Simulation summary

1. LiCu5Al6Te12 in C2, light: 520, lifetime: 1, gap: HSE06, bands: semilocal: a photovoltaic cell's simulation (drift-diffusion, with HSE06's gap and AMSET on r2SCAN's bands) ηPV (520 nm laser illumination) 59.7 %, PV cell open circuit voltage under laser light (λ = 520 nm) 1.72 V, short-circuit current density Jsc normalized to laser irradiance at 520 nm 400 mA/W, FF under 520 nm laser irradiation 87 %